Computed values

compound  symmetry  functional  result
NiTa  Pnma  PET-OMat-S (machine-learned potential)  cell volume V (8 atoms) 117.2 Å³
TiHfSi  P4/nmm  DFT-r2SCAN  volume of the conventional unit cell 102.6 Å³; number of atoms in the cell 6; volume per atom 17.10 Å³
NbBC  Cmcm  DFT-r2SCAN  cell volume V (12 atoms) 113.6 Å³
ScKPBr  R3m  DFT-r2SCAN  unit cell volume (hexagonal axes) 320.5 Å³; number of atoms in the cell 12; volume per atom 26.71 Å³